Simulation summary

[DFT (PBEsol)] Y₂RhAg in Fm-3m, cubic: unit cell volume (16 atoms) = 336.6 Å³
[vdW-DF3-opt2] SrPdP in P6₃/mmc, hexagonal: unit cell volume (6 atoms) = 130.8 Å³
[r2SCAN+D4] Ti(PO3NH3)(PO4) in P3: unit cell volume = 152.0 Å³, number of atoms in the cell = 14
[DFT (r2SCAN)] SnSi₃ in Imm2, orthorhombic: unit cell volume = 374.2 Å³, number of formula units Z = 4, volume per atom = 23.39 Å³
[DFT (r2SCAN)] Zr5SiSn3 in P63/mcm: unit cell volume = 383.2 Å³, number of formula units Z = 2
[EAM (force field)] B2 MgAg in Pm-3m, cubic: unit cell volume = 39.34 Å³, number of atoms in the cell = 2, volume per atom = 19.67 Å³
[PET-OMat-S (machine-learned potential)] Cd₃HgS₂Se₂ in R3m, rhombohedral: unit cell volume (hexagonal axes) = 676.6 Å³, number of formula units Z = 3
[DFT-LDA] CsGaSe₂ in C2/c, monoclinic: unit cell volume (16 atoms) = 495.6 Å³
[DFT (r2SCAN)] MoTc₂Al in Fm-3m, cubic: unit cell volume (Z = 4) = 231.5 Å³
[DFT (r2SCAN)] La₃SiO₂N₃ in Fmm2, orthorhombic: unit cell volume (72 atoms) = 1030 Å³, volume per atom = 14.30 Å³
[DFT (PBEsol)] Sr₃BaHF₇ in Amm2, orthorhombic: unit cell volume (24 atoms) = 403.8 Å³, volume per atom = 16.83 Å³
[r2SCAN+rVV10] Cs₂K₃NaCl₆ in C2/m, monoclinic: unit cell volume = 785.8 Å³, number of formula units Z = 2